DFT results

YAl2Ge (space group P4/mmm) by r2SCAN → lightness in the CIE L*a*b* color space 85, CIELAB a* (+ red, − green) 0.00, b* -1, chroma in the CIE L*a*b* colour space 1
IrInGe (space group P4/nmm) by r2SCAN → lightness in the CIE L*a*b* color space 74, CIELAB a* (+ red, − green) 5, b* 0.00, chroma in the CIE L*a*b* colour space 5
Sc2ZrAl5 (space group I4/mmm) by r2SCAN → lightness in the CIE L*a*b* color space 82, CIELAB a* (+ red, − green) 0.00, b* 6, chroma in the CIE L*a*b* colour space 6
Y2InAs (space group Cmcm) by r2SCAN+rVV10 → lightness in the CIE L*a*b* color space 68, CIELAB a* (+ red, − green) 3, b* -1, chroma in the CIE L*a*b* colour space 3
Sc4Ge3 (space group I-43d) by r2SCAN → lightness in the CIE L*a*b* color space 75, CIELAB a* (+ red, − green) -2, b* 5, chroma in the CIE L*a*b* colour space 5
Ca5La (space group P4/mmm) by r2SCAN → lightness in the CIE L*a*b* color space 86, CIELAB a* (+ red, − green) 0.00, b* 7, chroma in the CIE L*a*b* colour space 8
DyCoSi (space group Pnma) by r2SCAN → lightness in the CIE L*a*b* color space 74, CIELAB a* (+ red, − green) -3, b* 2, chroma in the CIE L*a*b* colour space 3
LaNi4Au (space group F-43m) by r2SCAN → lightness in the CIE L*a*b* color space 82, CIELAB a* (+ red, − green) -1, b* 6, chroma in the CIE L*a*b* colour space 6